Calculated properties

Experiment gives Al2TiO5 (orthorhombic, Cmcm) a refractive index of 2.04 (at 589 nm, greatest principal value). Within r2SCAN meta-GGA, Al2TiO5 [Cmc21] is found to have an index of refraction for a-polarized light of 1.994, a refractive index nb (E ∥ b) of 1.983 and a refractive index for light polarized along the c axis of 1.911. Cu₂YLaO₄ [P-3m1] was studied in r2SCAN meta-GGA, where its band gap pressure coefficient equals 5.2 meV/GPa, its computed band-gap deformation potential dE_g/d ln V equals -0.59 eV, its computed direct band gap deformation potential ∂Eg,dir/∂ln V equals -0.28 eV and its hydrostatic bulk modulus equals 114 GPa. Within r2SCAN+U, Mg2MnO3 [Immm] is found to have an elastic stiffness constant C44 of 123 GPa, an elastic stiffness constant C55 of 82.8 GPa and an elastic stiffness constant C66 of 124 GPa. Within PBE0, Al₂In₄NAs₅ [P3m1] (biaxially strained by -3% in the (0001) plane, cell otherwise fixed) (remark: doubtful: the run may have ended in a false, metastable or unconverged electronic or spin state) is found to have a computed Eg (direct) of 0.550 eV. Within MACE-MPA-0+D3(BJ) (machine-learned potential), beta-HgCu₂I₄ is found to have a lowest Γ-point phonon frequency excluding acoustic modes (imaginary reported as negative) of 32.11 cm^-1. Tc₂Y₅O₁₂ [C2/m] was studied in r2SCAN meta-GGA, where its volume per atom equals 13.0 A^3/atom. Within r2SCAN meta-GGA, HfY₂N₃ [I4/mmm] is found to have a bulk modulus K of 197 GPa. LuNaCs₂At₆ [Fm-3m] was studied in r2SCAN+rVV10, where its energy separation between the two highest valence bands equals 0.00 eV. Pt₆Ca₂AsP [Pmmn] was studied in r2SCAN meta-GGA, where its N(EF) equals 0.34 per eV per atom. Within HSE06 hybrid DFT, K₂W₃O₁₂Te [P2₁/c] is found to have a computed smallest valence-to-conduction band separation at the same k-point of 3.82 eV, a computed SOC-corrected band gap of 3.67 eV and a computed spin-orbit-corrected direct band-gap energy of 3.67 eV. ZrDy₃Cs₃S₈ [R-3m] was studied in HSE06 hybrid DFT (remark: 4f levels left out), where its computed band gap equals 2.64 eV. V₃LaBa₃O₁₂ [Cm] was studied in r2SCAN meta-GGA, where its energy above the convex hull equals 49 meV/atom, its cohesive energy (E_coh) equals 6.20 eV/atom and its D_calc equals 5.04 g cm⁻³.